r2SCAN meta-GGA run on wurtzite aluminium nitride, vacancy-assisted diffusion of substitutional O on N sites, q = +2 (remark: The guest and the vacancy have formal charges of one sign, so they may repel, and be kept together only by the definition) finished: energy barrier for migration within the (0 0 1) plane = 4.55 eV, highest solute-jump saddle-point energy Esp = 4.35 eV, 3D migration energy Em (upper bound) = 4.93 eV
r2SCAN on a learned potential's paths run on BaRu₂O₆ (P-31m), Baᵢ migration, ion charge: 2, path: the easiest finished: migration energy barrier = 0.60 eV
r2SCAN meta-GGA run on YOF (R-3m), Ca migration by the vacancy mechanism, rhombohedral, on Y's site, paired with a vacancy of Y, charge -4 (remark: The guest and the vacancy have formal charges of one sign, so they may repel, and be kept together only by the definition) finished: energy barrier for migration within the (0 0 1) plane = 3.21 eV, highest solute-jump saddle-point energy Esp = 2.91 eV, 3D migration energy Em (upper bound) = 3.75 eV
RPA+ on r2SCAN's orbitals run on zinc-blende ZnS, Oᵢ migration, q = -2 (remark: this method missed its lab check) finished: migration energy for three-dimensional diffusion = 1.65 eV
RPA+ on r2SCAN's orbitals run on orthorhombic disilicon dinitride oxide, Bᵢ migration, q = +3 (remark: this method missed its lab check) finished: Em along [0 0 1] = 1.53 eV
CCSD(T) embedded in RPA+ run on SiC, Zn migration by the interstitial mechanism, 4H, charge 0 (remark: HSE06's own value at that k-point differs by 0.41 eV from that with the cell's usual sampling, so the defect's levels disperse or its state differs; The region's orbitals weren't clearly set apart from the rest in both structures, so the two regions may not be alike; this method missed its lab check) finished: (0 0 1) in-plane migration barrier = 0.67 eV
r2SCAN meta-GGA run on monoclinic hafnium(IV) oxide, Heᵢ migration, q = 0 (remark: this method missed its lab check) finished: (1 0 0) in-plane migration barrier = 1.74 eV
r2SCAN meta-GGA run on zinc-blende gallium monoarsenide, Mgᵢ migration, q = +2 finished: migration energy for three-dimensional diffusion = 0.85 eV
RPA+ on HSE06's orbitals run on diamond-cubic elemental silicon, vacancy-assisted diffusion of substitutional Te on Si sites, q = 0, unpaired electrons: 2 (remark: If the spin changes on the way, to 0 unpaired electrons, the barrier in r2SCAN could be as low as 1.95 eV; If the spin changes on the way, to 0 unpaired electrons, the barrier in HSE06 could be as low as 1.97 eV; The program warned of gap_may_close and lost_moment; this method missed its lab check) finished: migration energy for three-dimensional diffusion = 2.06 eV
r2SCAN on a learned potential's paths run on InGa₃N₄ (Cm), In vacancy (V_In) diffusion, ion charge: 3, path: the easiest finished: migration energy barrier = 1.19 eV
HSE06 hybrid DFT run on orthorhombic yttrium(III) fluoride, Sbᵢ migration, q = -1 (remark: The r2SCAN search in 64 sites also met a path whose top is at only about 0.5 eV; The lowest form's or the saddle's largest moves, in the smaller cell and then in HSE06, add up to over 0.8 Å, so HSE06's value is less sure) finished: energy barrier for migration within the (0 1 0) plane = 0.73 eV
r2SCAN meta-GGA run on HfSiO4 (I41/amd), Mo migration by the interstitial mechanism, zircon-type, charge +2, unpaired electrons: 2 finished: Em along [0 0 1] = 1.10 eV, 3D migration energy Em (upper bound) = 3.48 eV
HSE06 hybrid DFT run on zinc-blende aluminium arsenide, Bᵢ migration, q = -1 finished: migration energy for three-dimensional diffusion = 0.39 eV
HSE06 hybrid DFT run on SiGe (F-43m), V migration by the interstitial mechanism, ordered zinc-blende, charge +2, unpaired electrons: 3 finished: migration barrier in all three dimensions = 1.45 eV
r2SCAN meta-GGA run on zinc-blende ZnTe, Niᵢ migration, q = 0 finished: migration barrier in all three dimensions = 0.40 eV
HSE06 on a learned potential's paths run on ordered inverse spinel dimagnesium titanate, Mgᵢ migration, ion charge: 2, path: the easiest finished: migration energy barrier = 0.25 eV
RPA+ on HSE06's orbitals run on zinc-blende gallium monophosphide, Brᵢ migration, q = +1 (remark: not checked against measurements) finished: migration energy for three-dimensional diffusion = 1.07 eV